crystal	symmetry	method	net magnetic moment μ [Bohr magnetons per atom]
CuAsTe2	P63mc	PBE	0.00